Simulation summary

- BaSr2AlO4F (space group No. 140), aluminum vacancy (V_Al), growth conditions giving the lowest defect formation energy: r²SCAN with HSE06 band edges formation energy (charge -3, Fermi level at VBM) 9.64 eV
- BiSbSSe2 (space group No. 10): HSE06+D3(BJ) computed band gap E_g 0.24 eV
- InGa5Bi6 (space group No. 156): optPBE-vdW (remark: doubtful: differences from other cells or methods may come from unequal k-meshes, smearings or other settings) lowest zone-center optical phonon frequency (negative if imaginary) 18.61 cm^-1
- Ca3PtGe3 (space group C2/m): DFT-r2SCAN average Bader volume of Ca 14.3 Å³, average Bader volume of Pt 27.9 Å³, average Bader volume of Ge 28.8 Å³
- Sr2YMnS5 (space group No. 36), 300 K: DFT-r2SCAN intragrain lattice thermal conductivity along a for a grain size of 100 nm 2.2 W m-1 K-1, phonon thermal conductivity in the b direction inside one 100 nm grain 0.56 W m-1 K-1, c-axis lattice thermal conductivity of a single 100 nm grain 0.77 W m-1 K-1
- Rb3SrCr2Cl9 (space group No. 164): r²SCAN+U+rVV10 μ_0M_s 0.23 T, spin polarisation at the Fermi level 100 %
- MgCdSe2 (space group No. 115), selenium vacancy (V_Se): DFT-HSE06 (remark: further charges may be stable) (+2/0) CTL above the VBM 1.43 eV, (+2/0) CTL below the CBM 1.06 eV
- UPd5Al2 (space group No. 139): DFT-PBEsol Drude plasma energy ħω_p in the majority-spin channel 1.9 eV, N(E_F) for majority spin 1.20 per eV per atom, λ (majority spin) 0.30, majority-spin transport electron-phonon coupling constant 0.37, minority-spin plasma energy 2.7 eV, N(E_F) for minority spin 0.12 per eV per atom